With mBEEF, we obtain for Pd8 Sc1 in I4/mmm, #139 a cell volume of 272.2 Å³, a number of atoms in the cell of 18 and a volume per atom of 15.12 Å³.

With r²SCAN+rVV10, we obtain for Br3 Sb1 Sr3 in Pm-3m, #221 a cell volume of 260.8 Å³, a number of formula units Z of 1 and a volume per atom of 37.26 Å³.

With r²SCAN+D3(BJ), we obtain for Li2NaTaS4 in P-42m a cell volume (8 atoms) of 243.5 Å³.

With PET-OMat-S (machine-learned potential), we obtain for Ge1 Pd3 Pt3 Si2 in Amm2, #38 a cell volume of 271.7 Å³ and a number of formula units Z of 2.

With r2SCAN meta-GGA, we obtain for HfSn3O8 in P-42m a cell volume (Z = 1) of 135.9 Å³.

Calculations on Ca1 H1 Mg1 P1 in P4/nmm, #129 with LDA+SOC yield a cell volume (8 atoms) of 129.1 Å³ and a volume per atom of 16.14 Å³.

Calculations on alpha-SrSiO3 in C2/c with rigid-ion Morse (force field) yield a cell volume of 922.7 Å³ and a number of atoms in the cell of 60.

With CHGNet 0.3.0 (machine-learned potential), we obtain for cubic perovskite cesium tin tribromide a cell volume of 207.6 Å³ and a number of atoms in the cell of 5.

Calculations on Ge4 S1 Se2 Te1 in P2/m, #10 with vdW-DF3-opt1 yield a cell volume of 179.4 Å³, a number of atoms in the cell of 8 and a volume per atom of 22.43 Å³.

Calculations on Nb1 O12 Ta1 Y5 in C2, #5 with MACE-MPA-0 (machine-learned potential) yield a cell volume (38 atoms) of 521.9 Å³.

With DFT (PBEsol), we obtain for Pd2 Te3 in R-3c, #167 a cell volume (hexagonal axes, Z = 6) of 710.2 Å³.

Calculations on Al8 Co2 Fe1 in Immm, #71 with r2SCAN meta-GGA yield a cell volume (22 atoms) of 299.0 Å³.

With r2SCAN meta-GGA, we obtain for Cd3 Hg1 S1 Se1 Te2 in Cm, #8 a cell volume (16 atoms) of 497.5 Å³.

Calculations on I-gold monobromide in I4$_{1}$/amd, #141 with optB88-vdW yield a cell volume of 464.3 Å³ and a number of formula units Z of 8.

Calculations on F4 O2 Rb2 W1 in C2/m, #12 with r2SCAN meta-GGA yield a cell volume of 300.6 Å³, a number of formula units Z of 2 and a volume per atom of 16.70 Å³.

With r²SCAN+rVV10, we obtain for caesium selenide (Cs$_{2}$Se) in Fdd2, #43 a cell volume (Z = 8) of 1105 Å³.

With PET-OMAD-S (machine-learned potential), we obtain for LiAlSe2 in No. 122 a cell volume of 366.1 Å³, a number of atoms in the cell of 16 and a volume per atom of 22.88 Å³.

With PET-OMAD-S (machine-learned potential), we obtain for Rh1 Zr1 in Cmcm, #63 a cell volume (16 atoms) of 281.6 Å³ and a volume per atom of 17.60 Å³.

Calculations on CaRuAsF in P4/nmm with PET-MAD-S 1.6 (machine-learned potential) yield a cell volume of 133.7 Å³, a number of atoms in the cell of 8 and a volume per atom of 16.71 Å³.

Calculations on Nb2 O4 Sr1 in Pmc2$_{1}$, #26 with DFT (PBE) yield a cell volume (14 atoms) of 191.2 Å³ and a volume per atom of 13.66 Å³.

With r2SCAN meta-GGA, we obtain for Fe6 Ni5 O16 Ti1 in P2/m, #10 a cell volume (28 atoms) of 286.2 Å³.

Calculations on In5 Ti2 Zr1 in I4/mmm, #139 with DFT (PBEsol) yield a cell volume of 320.5 Å³ and a number of formula units Z of 2.

Calculations on Al6 Co1 Ni1 Ru4 in Cmmm, #65 with MACE-MPA-0 (machine-learned potential) yield a cell volume (Z = 2) of 313.8 Å³.

Calculations on TiMo2CN2 in Cm with DFT (PBEsol) yield a cell volume (12 atoms) of 117.6 Å³.